DFT results

r2SCAN+rVV10 gives Ba2AgGaN (No. 11) a plasma frequency of 2.65 eV, a root mean square (RMS) electron velocity on the Fermi surface of 4.27 ×10⁵ m/s, a ρλ of 33.3 ×10⁻¹⁶ Ω m², a smallest intraband plasma frequency of 1.41 eV, an ωp,max of 3.72 eV and a ρ0λ along the best axis of 20.8 ×10⁻¹⁶ Ω m².

DFT (r2SCAN) gives Cu6AuZn2 (No. 12) a plasma frequency of 8.34 eV, a root mean square (RMS) electron velocity on the Fermi surface of 11.1 ×10⁵ m/s, a ρλ of 8.01 ×10⁻¹⁶ Ω m², a smallest intraband plasma frequency of 8.08 eV, an ωp,max of 8.80 eV and a ρ0λ along the best axis of 7.27 ×10⁻¹⁶ Ω m².

DFT (r2SCAN) gives HfTi2Rh3 (P4/mmm) a plasma frequency of 3.63 eV, a root mean square (RMS) electron velocity on the Fermi surface of 3.31 ×10⁵ m/s, a ρλ of 13.5 ×10⁻¹⁶ Ω m², a smallest intraband plasma frequency of 2.44 eV, an ωp,max of 4.10 eV and a ρ0λ along the best axis of 11.1 ×10⁻¹⁶ Ω m².

DFT (r2SCAN) predicts that Y3Pd2Ag (No. 65) has a plasma frequency of 5.58 eV, a root mean square (RMS) electron velocity on the Fermi surface of 6.26 ×10⁵ m/s, a ρλ of 10.3 ×10⁻¹⁶ Ω m², a smallest intraband plasma frequency of 5.19 eV, an ωp,max of 5.80 eV and a ρ0λ along the best axis of 9.60 ×10⁻¹⁶ Ω m².

DFT (r2SCAN) gives Pd2AgSe (No. 63) a plasma frequency of 4.67 eV, a root mean square (RMS) electron velocity on the Fermi surface of 5.15 ×10⁵ m/s, a ρλ of 12.6 ×10⁻¹⁶ Ω m², a smallest intraband plasma frequency of 4.18 eV, an ωp,max of 5.03 eV and a ρ0λ along the best axis of 11.2 ×10⁻¹⁶ Ω m².

DFT (r2SCAN) gives VRhPd2 (Pmmn) a plasma frequency of 3.20 eV, a root mean square (RMS) electron velocity on the Fermi surface of 3.20 ×10⁵ m/s, a ρλ of 16.8 ×10⁻¹⁶ Ω m², a smallest intraband plasma frequency of 2.22 eV, an ωp,max of 3.71 eV and a ρ0λ along the best axis of 13.0 ×10⁻¹⁶ Ω m².

DFT (r2SCAN) gives Nb2Fe3Ga (No. 194) a plasma frequency of 2.34 eV, a root mean square (RMS) electron velocity on the Fermi surface of 1.68 ×10⁵ m/s, a ρλ of 17.3 ×10⁻¹⁶ Ω m², a smallest intraband plasma frequency of 2.21 eV, an ωp,max of 2.57 eV and a ρ0λ along the best axis of 13.8 ×10⁻¹⁶ Ω m².

DFT (r2SCAN) predicts that LaNiAs (No. 187) has a plasma frequency of 2.19 eV, a root mean square (RMS) electron velocity on the Fermi surface of 3.53 ×10⁵ m/s, a ρλ of 38.4 ×10⁻¹⁶ Ω m², a smallest intraband plasma frequency of 1.08 eV, an ωp,max of 2.57 eV and a ρ0λ along the best axis of 28.2 ×10⁻¹⁶ Ω m².

DFT (r2SCAN) gives HfTiN (P3m1) a plasma frequency of 3.88 eV, a root mean square (RMS) electron velocity on the Fermi surface of 3.08 ×10⁵ m/s, a ρλ of 11.3 ×10⁻¹⁶ Ω m², a smallest intraband plasma frequency of 3.81 eV, an ωp,max of 4.01 eV and a ρ0λ along the best axis of 10.7 ×10⁻¹⁶ Ω m².

r2SCAN+rVV10 gives La3PtBi (No. 62) a plasma frequency of 1.22 eV, a root mean square (RMS) electron velocity on the Fermi surface of 1.59 ×10⁵ m/s, a ρλ of 57.8 ×10⁻¹⁶ Ω m², a smallest intraband plasma frequency of 1.05 eV, an ωp,max of 1.35 eV and a ρ0λ along the best axis of 47.6 ×10⁻¹⁶ Ω m².

r2SCAN+rVV10 gives Ba12In3O4 (Im-3) a plasma frequency of 1.68 eV, a root mean square (RMS) electron velocity on the Fermi surface of 2.63 ×10⁵ m/s and a ρλ of 48.4 ×10⁻¹⁶ Ω m².

r2SCAN+rVV10 predicts that La6Au2NS (No. 14) has a plasma frequency of 1.77 eV, a root mean square (RMS) electron velocity on the Fermi surface of 2.05 ×10⁵ m/s, a ρλ of 34.8 ×10⁻¹⁶ Ω m², a smallest intraband plasma frequency of 1.59 eV, an ωp,max of 1.88 eV and a ρ0λ along the best axis of 31.0 ×10⁻¹⁶ Ω m².

DFT (r2SCAN) predicts that Zr3Pd4 (No. 148) has a plasma frequency of 2.65 eV, a root mean square (RMS) electron velocity on the Fermi surface of 2.99 ×10⁵ m/s, a ρλ of 22.0 ×10⁻¹⁶ Ω m², a smallest intraband plasma frequency of 2.33 eV, an ωp,max of 3.20 eV and a ρ0λ along the best axis of 15.6 ×10⁻¹⁶ Ω m².

DFT (r2SCAN) gives Mg2Ir2Al (P4/mbm) a plasma frequency of 4.04 eV, a root mean square (RMS) electron velocity on the Fermi surface of 8.24 ×10⁵ m/s, a ρλ of 27.1 ×10⁻¹⁶ Ω m², a smallest intraband plasma frequency of 2.65 eV, an ωp,max of 5.91 eV and a ρ0λ along the best axis of 13.2 ×10⁻¹⁶ Ω m².

r2SCAN+rVV10 predicts that Zr2TaTe6 (No. 12) has a plasma frequency of 2.89 eV, a root mean square (RMS) electron velocity on the Fermi surface of 4.89 ×10⁵ m/s, a ρλ of 30.3 ×10⁻¹⁶ Ω m², a smallest intraband plasma frequency of 1.14 eV, an ωp,max of 3.46 eV and a ρ0λ along the best axis of 21.4 ×10⁻¹⁶ Ω m².

DFT (r2SCAN) gives LaHfB4 (No. 191) a plasma frequency of 5.00 eV, a root mean square (RMS) electron velocity on the Fermi surface of 6.07 ×10⁵ m/s, a ρλ of 13.0 ×10⁻¹⁶ Ω m², a smallest intraband plasma frequency of 3.53 eV, an ωp,max of 5.60 eV and a ρ0λ along the best axis of 10.5 ×10⁻¹⁶ Ω m².

DFT (r2SCAN) predicts that ZrRu6P4 (No. 187) has a plasma frequency of 2.87 eV, a root mean square (RMS) electron velocity on the Fermi surface of 3.34 ×10⁵ m/s, a ρλ of 22.0 ×10⁻¹⁶ Ω m², a smallest intraband plasma frequency of 2.15 eV, an ωp,max of 3.93 eV and a ρ0λ along the best axis of 12.4 ×10⁻¹⁶ Ω m².

DFT (r2SCAN) gives ZrTi2TaN4 (No. 10) a plasma frequency of 7.74 eV, a root mean square (RMS) electron velocity on the Fermi surface of 7.70 ×10⁵ m/s, a ρλ of 6.52 ×10⁻¹⁶ Ω m², a smallest intraband plasma frequency of 7.67 eV, an ωp,max of 7.80 eV and a ρ0λ along the best axis of 6.40 ×10⁻¹⁶ Ω m².

DFT (r2SCAN) predicts that Ag3Au3Zn10 (No. 189) has a plasma frequency of 5.41 eV, a root mean square (RMS) electron velocity on the Fermi surface of 9.65 ×10⁵ m/s, a ρλ of 17.1 ×10⁻¹⁶ Ω m², a smallest intraband plasma frequency of 5.03 eV, an ωp,max of 6.10 eV and a ρ0λ along the best axis of 13.6 ×10⁻¹⁶ Ω m².

r2SCAN+rVV10 predicts that NbRuTe4 (Pmn21) has a plasma frequency of 1.78 eV, a root mean square (RMS) electron velocity on the Fermi surface of 2.56 ×10⁵ m/s, a ρλ of 45.0 ×10⁻¹⁶ Ω m², a smallest intraband plasma frequency of 1.01 eV, an ωp,max of 2.70 eV and a ρ0λ along the best axis of 20.8 ×10⁻¹⁶ Ω m².

DFT (r2SCAN) predicts that Y3Pt2Sn3 (P-62m) has a plasma frequency of 4.55 eV, a root mean square (RMS) electron velocity on the Fermi surface of 6.75 ×10⁵ m/s, a ρλ of 16.5 ×10⁻¹⁶ Ω m², a smallest intraband plasma frequency of 3.57 eV, an ωp,max of 6.05 eV and a ρ0λ along the best axis of 9.96 ×10⁻¹⁶ Ω m².

DFT (r2SCAN) gives Mg6Ag5 (No. 71) a plasma frequency of 6.37 eV, a root mean square (RMS) electron velocity on the Fermi surface of 9.62 ×10⁵ m/s, a ρλ of 12.3 ×10⁻¹⁶ Ω m², a smallest intraband plasma frequency of 5.82 eV, an ωp,max of 6.73 eV and a ρ0λ along the best axis of 11.1 ×10⁻¹⁶ Ω m².

DFT (r2SCAN) gives Sr2PtGa4Sn2 (No. 139) a plasma frequency of 4.17 eV, a root mean square (RMS) electron velocity on the Fermi surface of 7.19 ×10⁵ m/s, a ρλ of 21.7 ×10⁻¹⁶ Ω m², a smallest intraband plasma frequency of 4.11 eV, an ωp,max of 4.28 eV and a ρ0λ along the best axis of 20.1 ×10⁻¹⁶ Ω m².

DFT (r2SCAN) gives FeRh4ZnGa2 (No. 123) a plasma frequency of 4.43 eV, a root mean square (RMS) electron velocity on the Fermi surface of 8.10 ×10⁵ m/s, a ρλ of 21.9 ×10⁻¹⁶ Ω m², a smallest intraband plasma frequency of 4.17 eV, an ωp,max of 4.56 eV and a ρ0λ along the best axis of 20.1 ×10⁻¹⁶ Ω m².

DFT (r2SCAN) predicts that Hf5NbC5 (No. 12) has a plasma frequency of 3.57 eV, a root mean square (RMS) electron velocity on the Fermi surface of 5.00 ×10⁵ m/s, a ρλ of 20.4 ×10⁻¹⁶ Ω m², a smallest intraband plasma frequency of 3.43 eV, an ωp,max of 3.83 eV and a ρ0λ along the best axis of 18.4 ×10⁻¹⁶ Ω m².

DFT (r2SCAN) gives Ta5Nb6Rh (Cmmm) a plasma frequency of 5.51 eV, a root mean square (RMS) electron velocity on the Fermi surface of 4.52 ×10⁵ m/s, a ρλ of 8.10 ×10⁻¹⁶ Ω m², a smallest intraband plasma frequency of 4.59 eV, an ωp,max of 6.82 eV and a ρ0λ along the best axis of 5.53 ×10⁻¹⁶ Ω m².

DFT (r2SCAN) predicts that Pt4Ag3 (No. 8) has a plasma frequency of 3.11 eV, a root mean square (RMS) electron velocity on the Fermi surface of 2.78 ×10⁵ m/s, a ρλ of 16.6 ×10⁻¹⁶ Ω m², a smallest intraband plasma frequency of 2.96 eV, an ωp,max of 3.20 eV and a ρ0λ along the best axis of 14.6 ×10⁻¹⁶ Ω m².

DFT (r2SCAN) predicts that BaAgIn2 (No. 160) has a plasma frequency of 4.21 eV, a root mean square (RMS) electron velocity on the Fermi surface of 7.01 ×10⁵ m/s, a ρλ of 21.1 ×10⁻¹⁶ Ω m², a smallest intraband plasma frequency of 3.11 eV, an ωp,max of 4.66 eV and a ρ0λ along the best axis of 18.6 ×10⁻¹⁶ Ω m².

DFT (r2SCAN) predicts that MgMn2S4 (No. 141) has a plasma frequency of 1.66 eV, a root mean square (RMS) electron velocity on the Fermi surface of 2.72 ×10⁵ m/s, a ρλ of 52.7 ×10⁻¹⁶ Ω m², a smallest intraband plasma frequency of 1.61 eV, an ωp,max of 1.69 eV and a ρ0λ along the best axis of 48.8 ×10⁻¹⁶ Ω m².

DFT (r2SCAN) predicts that La4IrPd (No. 15) has a plasma frequency of 2.70 eV, a root mean square (RMS) electron velocity on the Fermi surface of 2.97 ×10⁵ m/s, a ρλ of 21.2 ×10⁻¹⁶ Ω m², a smallest intraband plasma frequency of 2.43 eV, an ωp,max of 2.95 eV and a ρ0λ along the best axis of 17.7 ×10⁻¹⁶ Ω m².

DFT (r2SCAN) gives Y3Zn2Al9 (Immm) a plasma frequency of 3.93 eV, a root mean square (RMS) electron velocity on the Fermi surface of 6.53 ×10⁵ m/s, a ρλ of 22.7 ×10⁻¹⁶ Ω m², a smallest intraband plasma frequency of 3.63 eV, an ωp,max of 4.43 eV and a ρ0λ along the best axis of 19.2 ×10⁻¹⁶ Ω m².

r2SCAN+rVV10 predicts that Y3As2 (Pnma) has a plasma frequency of 1.36 eV, a root mean square (RMS) electron velocity on the Fermi surface of 2.08 ×10⁵ m/s, a ρλ of 58.6 ×10⁻¹⁶ Ω m², a smallest intraband plasma frequency of 1.04 eV, an ωp,max of 1.83 eV and a ρ0λ along the best axis of 34.7 ×10⁻¹⁶ Ω m².